DFT results

Crystal & Symmetry & Case & Functional & Remark & Result \\
\hline
orthorhombic ordered Cd$_{0.75}$Zn$_{0.25}$O & Pmn2$_{1}$ & Zn vacancy & r2SCAN with HSE06 band edges & further charges may be stable & transition level above valence band (+2/0) 0.62 eV; transition level below conduction band (+2/0) 0.68 eV; transition level above valence band (0/-1) 1.03 eV; transition level below conduction band (0/-1) 0.28 eV; transition level above valence band (-1/-2) 1.15 eV; transition level below conduction band (-1/-2) 0.16 eV \\
cubic Ba$_{2}$AgSb & Fm$\bar{3}$m & substitutional Te impurity at the Sb site & r2SCAN+rVV10 with HSE06 band edges & - & transition level above valence band (+1/0) 0.47 eV; transition level below conduction band (+1/0) 0.00 eV \\
2H-MoS$_{2}$ & - & molybdenum divacancy & DFT-r2SCAN & v_Mo–v_Mo(-1) can rearrange into a lower defect; v_Mo–v_Mo can rearrange into a lower defect; the host may rearrange around v_Mo–v_Mo(-1) & transition level above valence band (0/-1) 0.05 eV \\
tetragonal ordered Mg$_{0.5}$Cd$_{0.5}$GeAs$_{2}$ & I$\bar{4}$ & Cd vacancy & r2SCAN+rVV10 with HSE06 band edges & further charges may be stable & transition level above valence band (+2/-1) 0.09 eV; transition level below conduction band (+2/-1) 1.03 eV; transition level above valence band (-1/-2) 0.24 eV; transition level below conduction band (-1/-2) 0.87 eV \\
amorphous Y$_{2}$O$_{3}$ & - & substitutional Ta impurity at the Y site, mean across sites & DFT-HSE06 & this method failed its lab check; a learned potential made the glass & transition level above valence band (+2/+1) 4.28 eV; transition level below conduction band (+2/+1) 0.90 eV; transition level above valence band (+1/0) 4.22 eV; transition level below conduction band (+1/0) 0.96 eV; transition level above valence band (0/-1) 4.59 eV \\
orthorhombic Ir$_{2}$S$_{3}$ & Pbcn & S self-interstitial & r2SCAN with HSE06 band edges & - & transition level above valence band (+2/+1) 0.56 eV; transition level below conduction band (+2/+1) 1.22 eV; transition level above valence band (+1/0) 0.62 eV; transition level below conduction band (+1/0) 1.16 eV \\
NaRhZrO4 & Imma & Rh on Na's site & DFT-HSE06 & - & transition level above valence band (+1/0) 1.75 eV; transition level below conduction band (+1/0) 1.33 eV; transition level above valence band (0/-1) 2.24 eV; transition level below conduction band (0/-1) 0.84 eV \\
monoclinic CaIn$_{2}$F$_{8}$ & C2/m & Ca antisite on the In site & DFT-HSE06 & - & transition level above valence band (0/-1) 1.80 eV; transition level below conduction band (0/-1) 5.10 eV \\
rhombohedral ordered Ba$_{0.5}$Sr$_{0.5}$O & R$\bar{3}$m & Ba antisite on the Sr site & DD-RSH-CAM & - & transition level above valence band (+2/+1) 0.56 eV; transition level below conduction band (+2/+1) 4.82 eV; transition level above valence band (+1/0) 1.22 eV; transition level below conduction band (+1/0) 4.16 eV \\
monoclinic AgInW$_{2}$O$_{8}$ & P2/c & substitutional N impurity at the O site, at (x, y, z) = (0.38, 0.12, 0.9), Wyckoff 4g & DFT-HSE06 & - & transition level above valence band (+1/-1) 0.72 eV; transition level below conduction band (+1/-1) 2.80 eV \\
monoclinic V$_{2}$O$_{3}$(SeO$_{3}$)$_{2}$ & P2$_{1}$/c & Li in an interstitial position & r2SCAN+rVV10 with HSE06 band edges & further charges may be stable & transition level above valence band (+1/0) 2.51 eV; transition level below conduction band (+1/0) 0.79 eV \\
MgGeO$_{3}$ ilmenite & - & substitutional Li impurity at the Mg site & DFT-HSE06 & further charges may be stable & transition level above valence band (+1/0) 0.52 eV; transition level below conduction band (+1/0) 5.42 eV; transition level above valence band (0/-1) 0.89 eV; transition level below conduction band (0/-1) 5.05 eV \\
baddeleyite (ZrO$_{2}$) & - & substitutional Al impurity at the Zr site next to a substitutional Ca impurity at the Zr site & DFT-r2SCAN & the host may rearrange around Al_Zr–Ca_Zr(-1) & transition level above valence band (-1/-3) 1.11 eV \\
β-MgMoO$_{4}$ & C2/m & Mg vacancy, at (x, y, z) = (0, 0.18, 0), Wyckoff 4g & r2SCAN with HSE06 band edges & further charges may be stable & transition level above valence band (+3/+2) 0.55 eV; transition level below conduction band (+3/+2) 4.64 eV; transition level above valence band (+2/0) 1.15 eV; transition level below conduction band (+2/0) 4.04 eV; transition level above valence band (-1/-2) 2.03 eV; transition level below conduction band (-1/-2) 3.16 eV \\
Ag2W2O7 & P-1 & interstitial W & DFT-HSE06 & further charges may be stable & transition level above valence band (+3/+2) 1.53 eV; transition level below conduction band (+3/+2) 1.33 eV; transition level above valence band (+2/+1) 2.09 eV; transition level below conduction band (+2/+1) 0.77 eV; transition level above valence band (+1/0) 2.57 eV; transition level below conduction band (+1/0) 0.29 eV \\
orthorhombic Ba$_{2}$AsSe$_{3}$Br & Pnma & Br vacancy & DFT-HSE06 & further charges may be stable & transition level above valence band (+1/-1) 2.02 eV; transition level below conduction band (+1/-1) 0.57 eV \\
orthorhombic KAuSe & Cmcm & substitutional As impurity at the Se site & r2SCAN+rVV10 with HSE06 band edges & - & transition level above valence band (+1/0) 0.04 eV; transition level below conduction band (+1/0) 2.70 eV; transition level above valence band (0/-1) 1.40 eV; transition level below conduction band (0/-1) 1.34 eV \\
triclinic BiNbO$_{4}$ & - & Bi self-interstitial & DFT-HSE06 & - & transition level above valence band (+3/+1) 2.86 eV; transition level below conduction band (+3/+1) 0.98 eV \\
zinc-blende ZnSe & F-43m & Cl on Se's site next to a vacancy of Se & DFT-HSE06 & the host may rearrange around Cl_Se–v_Se(+1); the host may rearrange around Cl_Se–v_Se(-1) & transition level above valence band (+1/-1) 2.02 eV; transition level below conduction band (+1/-1) 0.39 eV \\
orthorhombic ZnTa$_{2}$O$_{6}$ & Pbcn & substitutional Ti impurity at the Ta site, Wyckoff site 4c, atomic coordinates 0, 0.78, 0.25 & DFT-HSE06 & - & transition level above valence band (-1/-2) 3.82 eV; transition level below conduction band (-1/-2) 0.83 eV \\
Na2Li(NH2)3 & P42/m & interstitial N & DFT-HSE06 & - & transition level above valence band (+1/0) 1.41 eV; transition level below conduction band (+1/0) 2.58 eV; transition level above valence band (0/-1) 3.53 eV; transition level below conduction band (0/-1) 0.46 eV \\
trigonal Ca$_{2}$Bi$_{2}$Se$_{5}$ & P$\bar{3}$m1 & Ca antisite on the Bi site & DFT-HSE06 & - & transition level above valence band (0/-1) 0.01 eV; transition level below conduction band (0/-1) 1.43 eV \\
corundum-type In$_{2}$O$_{3}$ & R$\bar{3}$c & substitutional Sn impurity at the In site & r2SCAN with HSE06 band edges & further charges may be stable; Its formation energy is below zero at every Fermi level, so either the crystal takes up this defect in bulk, or a competing phase that would limit it isn't listed & transition level above valence band (+1/0) 2.72 eV; transition level below conduction band (+1/0) 0.02 eV \\
monoclinic La$_{2}$Ti$_{2}$O$_{7}$ & P2$_{1}$ & H in an interstitial position & DFT-HSE06 & - & transition level above valence band (+1/0) 4.04 eV; transition level below conduction band (+1/0) 0.52 eV; transition level above valence band (0/-1) 4.11 eV; transition level below conduction band (0/-1) 0.46 eV \\
tetragonal HfSiO$_{4}$ & I4$_{1}$/amd & oxygen–silicon divacancy & PBE0 & v_O–v_Si(+2) can rearrange into a lower defect; the host may rearrange around v_O–v_Si(+2); the host may rearrange around v_O–v_Si(+1); v_O–v_Si can rearrange into a lower defect & transition level above valence band (+2/+1) 1.82 eV \\
monoclinic Sr$_{2}$Bi$_{2}$O$_{5}$ & P2$_{1}$/m & substitutional N impurity at the O site, Wyckoff position 2e at (0.52, 0.25, 0.75) & DFT-HSE06 & - & transition level above valence band (+3/+2) 0.09 eV; transition level below conduction band (+3/+2) 3.12 eV; transition level above valence band (0/-1) 1.24 eV; transition level below conduction band (0/-1) 1.97 eV \\
orthorhombic MgCd$_{2}$S$_{3}$ & Imm2 & S antisite on the Cd site & r2SCAN with HSE06 band edges & - & transition level above valence band (-1/-2) 2.31 eV; transition level below conduction band (-1/-2) 0.46 eV \\
4H-SiC & P6$_{3}$mc & C antisite on the Si site next to O in an interstitial position & DFT-r2SCAN & C_Si–O_i can rearrange into a lower defect; at or just beyond a band edge in HSE06 & transition level above valence band (0/-2) 2.72 eV \\
tetragonal CuAl$_{3}$As$_{2}$Se$_{2}$ & P$\bar{4}$m2 & Al antisite on the Cu site & DFT-HSE06 & further charges may be stable & transition level above valence band (+2/0) 1.53 eV; transition level below conduction band (+2/0) 0.50 eV \\
zinc-blende InP & - & substitutional C impurity at the P site next to a substitutional Cd impurity at the In site & DFT-r2SCAN & C_P–Cd_In can rearrange into a lower defect & transition level above valence band (-1/-2) 0.33 eV \\
orthorhombic LiZn(CO$_{3}$)(OH) & Pmn2$_{1}$ & Zn antisite on the Li site & r2SCAN with HSE06 band edges & - & transition level above valence band (+1/-1) 4.74 eV; transition level below conduction band (+1/-1) 1.19 eV \\
monoclinic HfO2 & P21/c & Ba on Hf's site & DFT-r2SCAN & the host may rearrange around Ba_Hf(0) & transition level above valence band (0/-2) 0.79 eV \\